Computed values

| formula | space group | functional | remark | result |
|---|---|---|---|---|
| Ca₂V₃O₈ | C2/m, #12 | HSE06 | the magnetic order is undecided | net moment per formula unit 3.00 μB |
| Gd₂O₃ | P4̄m2, #115 | PBEsol | another spin order may be lower | M_tot 14.0 μB per formula unit |
| NaZnGe | P2₁/c, #14 | r2SCAN | - | total spin moment 0.00 μB/formula unit |
| Y2PdMn3Ga4 | P-4m2 | AM05 | another spin order may be lower | total magnetic moment per formula unit 9.87 Bohr magnetons |
| NpNi₂Si₂ | I4/mmm, #139 | rMS-RPBEl | - | total spin moment 0.00 μB/formula unit |
| Fe₂PtNi₂ | R3̄m, #166 | r2SCAN | another spin order may be lower | magnetic moment 7.50 μB per formula unit |
| UAgSi | P6₃/mmc, #194 | HSE06 | another spin order may be lower | net magnetic moment 2.83 μB/formula unit |
| Mn₂VO₄ | Pna2₁, #33 | r²SCAN+U | the magnetic order is undecided | total magnetic moment 0.00 μB/formula unit |